DFT results

Within r2SCAN meta-GGA, BaPd3Sn [Imma] is found to have a cell volume of 481.0 Å³ and a number of atoms in the cell of 20. cubic perovskite SrNbO3 [Pm-3m] was studied in DFT (PBEsol), where its cell volume (Z = 1) equals 65.72 Å³. GdTa2W2C5 [R-3m] was studied in r2SCAN meta-GGA, where its cell volume (hexagonal axes, 30 atoms) equals 346.8 Å³. Zn2AsBr [I-42d] was studied in vdW-DF-C09, where its cell volume (16 atoms) equals 403.3 Å³.